Computed values

Compound & Space group & Functional & Result \\
\hline
rhombohedral gallium(II) sulfide (GaS) & R-3m & PET-OMat-S+D3(BJ) (machine-learned potential) & cell volume (hexagonal axes) 257.9 Å³; number of formula units Z 6 \\
trigonal SnPt₂S₆ & P-31m & r2SCAN+D3(BJ) & conventional cell volume (Z = 1) 187.6 Å³ \\
rhombohedral gallium oxide (Ga₂O₃) & R3m & MACE-MPA-0 (machine-learned potential) & conventional cell volume (hexagonal axes) 158.7 Å³; number of atoms in the cell 15; volume per atom 10.58 Å³ \\
orthorhombic Ga₂BN₂P & Imm2 & DFT (PBEsol) & cell volume V (Z = 2) 138.5 Å³ \\
orthorhombic TiTaPdAl₃ & Amm2 & r2SCAN+D3(BJ)-ATM & conventional cell volume 185.7 Å³; number of atoms in the cell 12 \\
B2 RuAl & Pm-3m & DFT (PBE) & volume of the conventional unit cell 27.30 Å³; number of formula units Z 1 \\
IrPt2Cu3 & P3m1 & DFT (PBE) & unit-cell volume 83.56 Å³; number of formula units Z 1 \\
tetragonal Ca₂MgAg₄Cd₃ & P-4m2 & r2SCAN meta-GGA & unit cell volume (10 atoms) 232.2 Å³ \\
KY(TeO3)2 & Pnma & DFT (PBEsol) & unit cell volume 682.8 Å³; number of formula units Z 4; volume per atom 17.07 Å³ \\
cubic SrAl₁₂Sb₆Se₁₀ & I-43m & r2SCAN+rVV10 & unit cell volume 1641 Å³; number of formula units Z 2 \\
tetragonal calcium molybdate (CaMoO₄) & I4₁/amd & r2SCAN meta-GGA & conventional cell volume 359.4 Å³; number of formula units Z 4; volume per atom 14.98 Å³ \\
tetragonal La₅YAu₄Ag₂ & I4mm & r2SCAN meta-GGA & cell volume (24 atoms) 636.3 Å³; volume per atom 26.51 Å³ \\
monoclinic Be₂Si₂PSb₃ & C2 & r2SCAN meta-GGA & unit cell volume 357.5 Å³; number of formula units Z 2; volume per atom 22.34 Å³ \\
La3Cd2Sn2 & Immm & MACE-MPA-0 (machine-learned potential) & unit cell volume (Z = 2) 435.6 Å³ \\
orthorhombic NaTaWO₆ & Pnma & r2SCANh & conventional cell volume (Z = 4) 553.7 Å³ \\
cubic MgZrPtAg & F-43m & DFT (PBEsol) & volume of the unit cell (16 atoms) 282.1 Å³; volume per atom 17.63 Å³ \\
orthorhombic Pt₅Al & Cmmm & DFT (PBEsol) & volume of the unit cell (Z = 2) 176.7 Å³ \\
orthorhombic NbVB₂ & Amm2 & MACE-MPA-0 (machine-learned potential) & volume of the conventional unit cell 83.16 Å³; number of formula units Z 2 \\
GdIn31As32 & P-43m & r2SCAN+rVV10 & volume of the unit cell 1812 Å³; number of formula units Z 1 \\
tetragonal MgTaPd₁₄ & P4/mmm & r2SCAN meta-GGA & unit cell volume 241.1 Å³; number of atoms in the cell 16 \\
monoclinic Y₂Ag₂Mg₃ & C2/m & PET-MAD-S 1.6 (machine-learned potential) & cell volume (Z = 2) 328.6 Å³ \\
BeSiP2 & R3m & DFT (PBEsol) & volume of the unit cell (hexagonal axes, Z = 3) 198.4 Å³ \\
Ba2MgF6 & P-3m1 & r2SCAN0 & unit cell volume (9 atoms) 126.6 Å³ \\
Ho2SbTe & P-6m2 & r2SCAN meta-GGA & unit-cell volume (Z = 1) 118.9 Å³ \\